{"formula": "BaCsSb", "sg": "P6_3/mmc, no. 194", "case": "element: Ba", "xc": "r²SCAN+rVV10", "lowest frequency by r2SCAN with dispersion forces among the optical phonons at the zone's centre and the waves that double the cell [cm⁻¹]": 24}